DFT-r2SCAN predicts that rhombohedral ordered Zr0.5Ti0.5N [R-3m] has a mean phonon frequency (Zr) of 202 cm-1, a mean phonon frequency (Ti) of 223 cm-1 and a mean phonon frequency (N) of 497 cm-1.

DFT-r2SCAN gives chalcopyrite CuAlS2 a mean phonon frequency (Cu) of 114 cm-1, a mean phonon frequency (Al) of 328 cm-1 and a mean phonon frequency (S) of 284 cm-1.

DFT-r2SCAN gives half-Heusler LuNiSb [F-43m] a mean phonon frequency (Lu) of 115 cm-1, a mean phonon frequency (Ni) of 174 cm-1 and a mean phonon frequency (Sb) of 143 cm-1.

r²SCAN+rVV10 gives triclinic MnC10O2N8H8 [P-1] a mean phonon frequency (Mn) of 178 cm-1, a mean phonon frequency (C) of 840 cm-1, a mean phonon frequency (O) of 465 cm-1, a mean phonon frequency (N) of 648 cm-1 and a mean phonon frequency (H) of 1635 cm-1.

DFT-r2SCAN predicts that monoclinic Ca2CuRh3O8 [Cm] has a mean phonon frequency of 356 cm-1, a Debye temperature of the mean phonon frequency of 683 K, a widest phonon gap of 14 cm-1, a zero point energy of 66.2 meV/atom and an isochoric specific heat at 298 K of 0.462 J/(g K).

r²SCAN+rVV10 predicts that orthorhombic SeO2 [P2_12_12_1] has a mean phonon frequency (Se) of 235 cm-1 and a mean phonon frequency (O) of 421 cm-1.

DFT-r2SCAN gives hexagonal MgNi3B2 [P6_422] a mean phonon frequency (Mg) of 245 cm-1, a mean phonon frequency (Ni) of 233 cm-1 and a mean phonon frequency (B) of 528 cm-1.

DFT-r2SCAN gives rhombohedral Ti(SO4)2 [R3] a mean phonon frequency (Ti) of 313 cm-1, a mean phonon frequency (S) of 669 cm-1 and a mean phonon frequency (O) of 502 cm-1.

DFT-r2SCAN gives monoclinic CsNH2SO3 [P2_1/c] a mean phonon frequency (Cs) of 58 cm-1, a mean phonon frequency (N) of 605 cm-1, a mean phonon frequency (H) of 1730 cm-1, a mean phonon frequency (S) of 654 cm-1 and a mean phonon frequency (O) of 478 cm-1.

r²SCAN+rVV10 predicts that tetragonal ordered InSb0.5As0.5 [P-4m2] has a mean phonon frequency (In) of 116 cm-1, a mean phonon frequency (Sb) of 127 cm-1 and a mean phonon frequency (As) of 164 cm-1.

r²SCAN+U gives CoMnO3 [R-3] a mean phonon frequency (Co) of 212 cm-1, a mean phonon frequency (Mn) of 343 cm-1 and a mean phonon frequency (O) of 478 cm-1.

DFT-r2SCAN predicts that hexagonal InMo3Se3 [P6_3/m] has a mean phonon frequency of 160 cm-1, a Debye temperature of the mean phonon frequency of 307 K, a widest phonon gap of 0 cm-1, a zero point energy of 29.7 meV/atom and an isochoric specific heat at 298 K of 0.257 J/(g K).